Formula, Space group, Functional, Result
Mn3Ir9B4, R3m, r2SCAN meta-GGA, "volume of the unit cell (hexagonal axes, 48 atoms) 596.6 Å³; volume per atom 12.43 Å³"
tetragonal Mg2Ti2Au2AgZn, P-4m2, HSEsol, unit-cell volume (Z = 1) 131.2 Å³
orthorhombic Sr3Ca2Hf4O13, Cmc2_1, HSE06 hybrid DFT, volume of the conventional unit cell 1206 Å³; number of formula units Z 4
monoclinic Sr4NiCo2O9, Cm, r2SCAN meta-GGA, unit cell volume (32 atoms) 403.5 Å³
monoclinic Pb3ZrHf2O9, Cm, DFT (PBE), unit cell volume (30 atoms) 444.5 Å³; volume per atom 14.82 Å³
cubic NaMoTl2F6, Fm-3m, HSE06 hybrid DFT, unit-cell volume (40 atoms) 661.1 Å³
monoclinic zinc metaborate, C2/c, HISS, volume of the unit cell 224.5 Å³; number of atoms in the cell 28
monoclinic Mg16Cr7SbN24, Pm, r2SCAN meta-GGA, volume of the unit cell (Z = 1) 575.0 Å³; volume per atom 11.98 Å³
Nb2C, P-3m1, r²SCAN+D3(BJ)-ATM, unit cell volume 42.04 Å³; number of atoms in the cell 3
Ti3Zr, Cmmm, DFT (PBEsol), unit cell volume 144.9 Å³; number of formula units Z 2; volume per atom 18.11 Å³
orthorhombic Mn3Fe6Ga3Ge2, Pmmm, r2SCAN meta-GGA, volume of the unit cell (28 atoms) 362.6 Å³; volume per atom 12.95 Å³
monoclinic BiInS3, P2_1/m, r2SCAN meta-GGA, cell volume V 256.5 Å³; number of formula units Z 2
Pb3Hg3SeTe4S, Cm, r2SCAN meta-GGA, unit-cell volume (Z = 2) 825.4 Å³
tetragonal TiCu3S4, I-42m, r2SCAN meta-GGA, cell volume V (Z = 2) 294.2 Å³
tetragonal perovskite strontium zirconium trioxide, -, DFT (PBEsol), cell volume V 274.9 Å³; number of atoms in the cell 20; volume per atom 13.75 Å³
MgCd2O3, P3m1, PET-OMAD-S (machine-learned potential), volume of the conventional unit cell 88.17 Å³; number of atoms in the cell 6; volume per atom 14.70 Å³
wurtzite gallium(III) antimonide, P6_3mc, DFT (PBE), unit cell volume (4 atoms) 120.0 Å³
TlMnCrSe3, P21/m, r2SCAN meta-GGA, volume of the conventional unit cell 293.6 Å³; number of formula units Z 2
Co2HfSi2, I4/mmm, DFT (PBEsol), volume of the conventional unit cell 129.6 Å³; number of formula units Z 2
orthorhombic Al2Ge2S7, Imm2, r²SCAN+rVV10, unit cell volume (Z = 2) 483.6 Å³
tetragonal silver aluminium oxide, I-42d, r²SCAN+rVV10, volume of the unit cell (Z = 4) 200.5 Å³
cubic ScRh3C, Pm-3m, GAM, cell volume V 68.38 Å³; number of atoms in the cell 5
triclinic SnNbF6, P-1, HSE06+D3, conventional cell volume 135.3 Å³; number of formula units Z 1
tetragonal CsRbCd2As2, P4mm, r2SCAN meta-GGA, unit cell volume 185.9 Å³; number of atoms in the cell 6; volume per atom 30.98 Å³
trigonal Sn9Si7, P3m1, GFN1-xTB (tight binding), conventional cell volume 450.8 Å³; number of atoms in the cell 16
Ba7PbGa32O56, C2, r2SCAN meta-GGA, unit cell volume 2865 Å³; number of atoms in the cell 192
orthorhombic Pd3Cu2Ge, Cmmm, MACE-MPA-0 (machine-learned potential), volume of the conventional unit cell (12 atoms) 169.2 Å³
Rh2CuAl3, P4/mmm, vdW-DF3-opt1, unit-cell volume 78.77 Å³; number of atoms in the cell 6
monoclinic SrTiC, C2/m, r2SCAN meta-GGA, unit-cell volume (36 atoms) 1009 Å³
orthorhombic Mg2La, Cmcm, r2SCAN meta-GGA, cell volume 339.8 Å³; number of atoms in the cell 12
tetragonal K2Na4S3, I4/mmm, r2SCAN meta-GGA, cell volume V (18 atoms) 447.3 Å³; volume per atom 24.85 Å³
AgMg3Zn2, Amm2, OFR2, unit cell volume 205.9 Å³; number of formula units Z 2; volume per atom 17.16 Å³